Formula  Symmetry  Method  Result
LiAuP2  C2/m  DFT-PBEsol  cell volume (8 atoms) 147.1 Å³
monoclinic Sn₂PbCdTe₄  P2/m  DFT-r2SCAN  unit cell volume 255.2 Å³; number of formula units Z 1; volume per atom 31.90 Å³
orthorhombic PtPd₇W  Imm2  EAM (force field)  cell volume 271.8 Å³; number of formula units Z 2
orthorhombic CuY₂RbS₄  Cmcm  DFT-r2SCAN  cell volume V (Z = 4) 749.1 Å³
cubic RhRu₆Ti  Fm-3m  MS-B86bl  volume of the unit cell 439.4 Å³; number of formula units Z 4
trigonal MnHg₂Te₃  P3m1  r2SCAN+rVV10  unit cell volume (Z = 1) 200.3 Å³; volume per atom 33.39 Å³
rhombohedral Co₃RuGeSi₃  R3  PET-OMat-S (machine-learned potential)  unit cell volume (hexagonal axes, 24 atoms) 285.2 Å³
L12 Al₃Ta  -  HISS+SOC  unit cell volume (4 atoms) 62.37 Å³
triclinic MnAlO₅B  P-1  r2SCAN+U  unit cell volume (16 atoms) 135.0 Å³; volume per atom 8.440 Å³
BaMg2In2  I4/mmm  DFT-HSE06  conventional cell volume (10 atoms) 301.0 Å³
orthorhombic AlAg₂Sc₂  Cmmm  DFT-r2SCAN  unit cell volume 193.5 Å³; number of formula units Z 2; volume per atom 19.35 Å³
trigonal Hg₂Zn₄S₅Se  P3m1  DFT-r2SCAN  conventional cell volume 265.0 Å³; number of atoms in the cell 12; volume per atom 22.09 Å³
orthorhombic Ca₂Na₃SbO₆  Fddd  DFT-r2SCAN  conventional cell volume 1230 Å³; number of atoms in the cell 96
CaPt2P2  I4/mmm  DFT-r2SCAN  unit-cell volume 169.3 Å³; number of formula units Z 2
orthorhombic AlNiRhMn  Pmmm  DFT-r2SCAN  unit cell volume 51.71 Å³; number of atoms in the cell 4
Rb2CaTa2O7  I4/mmm  r2SCAN+rVV10  cell volume V (Z = 2) 350.9 Å³
tetragonal In₅Cu  P4/mmm  vdW-DF3-opt1  volume of the unit cell 138.4 Å³; number of atoms in the cell 6; volume per atom 23.07 Å³
cubic GaTi₃B  Pm-3m  rVV10  unit cell volume (Z = 1) 77.19 Å³
CaCd2ZnSe4  R3m  rev-vdW-DF2  unit cell volume (hexagonal axes, 24 atoms) 694.8 Å³
Hf3SiO8  Amm2  PET-OMat-S (machine-learned potential)  unit cell volume 265.2 Å³; number of formula units Z 2; volume per atom 11.05 Å³
tetragonal FeCaC  P4/nmm  DFT-HSE06  volume of the unit cell 96.62 Å³; number of atoms in the cell 6
tetragonal AgNaC₂  P4/mmm  MACE-MPA-0 (machine-learned potential)  unit cell volume (4 atoms) 78.46 Å³
tetragonal Al₈Cr₄Y  I4/mmm  DFT-r2SCAN  conventional cell volume 421.7 Å³; number of atoms in the cell 26
orthorhombic AlMg  Imma  PET-OMAD-S (machine-learned potential)  volume of the unit cell 301.9 Å³; number of formula units Z 8